* SnGeSeS (R3m): r2SCAN+rVV10 conventional cell volume (hexagonal axes, 12 atoms) 298.3 Å³, volume per atom 24.86 Å³
* trigonal Pb3Se2Te (P-3m1, No. 164): r²SCAN conventional cell volume (Z = 1) 187.2 Å³
* hexagonal PrCoSnH2 (P63/mmc, No. 194): r²SCAN conventional cell volume (Z = 2) 144.1 Å³, volume per atom 14.41 Å³
* tetragonal MnPd2Zn (I4/mmm, No. 139): r²SCAN conventional cell volume 114.8 Å³, number of atoms in the cell 8